DFT results

rVV10 gives HgGaTeI in P3m1 a unit-cell volume of 137.5 Å³ and a number of atoms in the cell of 4.
r2SCAN gives Nb3Rh3Pd2 in Pmmm a volume of the conventional unit cell of 122.4 Å³, a number of formula units Z of 1 and a volume per atom of 15.30 Å³.
r2SCAN gives Zr8Rh2FeNi in P4212 a conventional cell volume of 461.2 Å³ and a number of formula units Z of 2.
AM05 predicts that pyrite-type nickel disulfide in Pa-3 has a unit cell volume (12 atoms) of 168.2 Å³ and a volume per atom of 14.02 Å³.
SCAN+rVV10 predicts that NiHgGa in P42/mmc has a conventional cell volume of 101.5 Å³ and a number of atoms in the cell of 6.
MACE-MPA-0 (machine-learned potential) predicts that YPtAu2 in I4/mmm has a unit cell volume (8 atoms) of 152.8 Å³.
PBE predicts that MgZnSe2 in R3m has a unit cell volume (hexagonal axes) of 302.6 Å³ and a number of formula units Z of 3.
r2SCAN predicts that Ca3AlP3 in Pnma has a unit cell volume of 638.4 Å³ and a number of atoms in the cell of 28.
MS-B86bl predicts that PtSi2 in Pnnm has a unit cell volume of 94.73 Å³, a number of atoms in the cell of 6 and a volume per atom of 15.79 Å³.
PBE gives Ag5W3 in Im-3m a unit cell volume of 271.1 Å³, a number of atoms in the cell of 16 and a volume per atom of 16.95 Å³.
PET-OMat-S (machine-learned potential) predicts that FeB-type zirconium monogermanide has a unit cell volume of 152.6 Å³ and a number of formula units Z of 4.
r2SCAN gives Hf2TiO3 in P-62m a unit cell volume of 71.10 Å³, a number of atoms in the cell of 6 and a volume per atom of 11.85 Å³.